Calculated properties

r2SCAN+U gives LiNi5O5F (space group P4/mmm) a total spin moment per formula unit of 0.00 μB. r2SCANh gives Cs3Cu2NaSTe2 (space group Cmcm, #63) a total spin moment per formula unit of 0.00 μB. r2SCAN+rVV10 gives VMoO5F (space group Pm) a total spin moment per formula unit of 0.00 μB. r2SCAN+rVV10 predicts that Fe6GaGe (space group P4/mmm) has a total spin moment per formula unit of 14.79 μB.